Crystal  Symmetry  Method  Result
C24H20Cd2Cl2N12O2  P-1  r2SCAN+rVV10  C11 20.5 GPa; C12 8.0 GPa; C13 8.2 GPa; C22 24.6 GPa; C23 9.7 GPa; C33 18.9 GPa
rock-salt KF(100)/tetragonal PbTiO3(210)  -  r2SCAN+rVV10 with HSE06 band edges  valence band lineup (KF measured from PbTiO3) -3.98 eV; conduction band lineup (KF measured from PbTiO3) 1.56 eV